First-principles data

r2SCAN gives Ba2ZnO3 in Immm a volume of the conventional unit cell of 211.0 Å³, a number of formula units Z of 2 and a volume per atom of 17.58 Å³.
r2SCAN gives Sc2W3N6 in Cm a volume of the conventional unit cell (Z = 2) of 242.9 Å³.
PBE predicts that NbB in Pnma has a volume of the conventional unit cell (8 atoms) of 91.92 Å³.
r2SCAN+U gives AgMnF5 in C2/c a volume of the conventional unit cell (28 atoms) of 390.6 Å³ and a volume per atom of 13.95 Å³.
r2SCAN predicts that Hf4GaC2Se in P-6m2 has a volume of the conventional unit cell (Z = 1) of 128.3 Å³.
r2SCAN predicts that Mg3HgTeSe3 in Imm2 has a volume of the conventional unit cell (32 atoms) of 917.6 Å³.
r2SCAN gives Sr2SnO4 in Imma a volume of the conventional unit cell (56 atoms) of 946.4 Å³.
PBE gives Ge2SiC in P3m1 a volume of the conventional unit cell of 68.03 Å³ and a number of atoms in the cell of 4.
LDA gives Cu2InAlO4 in P2/m a volume of the conventional unit cell (8 atoms) of 91.92 Å³.
PBEsol predicts that La2FeO4 in I4/mmm has a volume of the conventional unit cell of 183.4 Å³ and a number of atoms in the cell of 14.
r2SCAN gives full-Heusler Fe2TiGe a volume of the conventional unit cell (Z = 4) of 188.6 Å³ and a volume per atom of 11.79 Å³.
r2SCAN gives Ca3PdGe3 in C2/m a volume of the conventional unit cell (Z = 4) of 632.2 Å³.